Ni₃Mg₂O₈ (C2/m), temperature: 300
functional: Boltzmann equation in r2SCAN+U
κ_l,avg at T = 300 K from r²SCAN+U: 25.63 W/(m·K)
κ_lat along the lowest-conductivity axis (T = 300 K, BTE, r²SCAN+U): 15.97 W/(m·K)
ratio of maximum to minimum directional lattice thermal conductivity at 300 K from the Boltzmann transport equation with r2SCAN+U: 1.96
r2SCAN+U BTE mode-averaged phonon linewidth normalized by frequency at 300 K: 0.76 %
relative contribution of phonon coherences to the lattice thermal conductivity at 300 K (BTE, r2SCAN+U): 1.39 %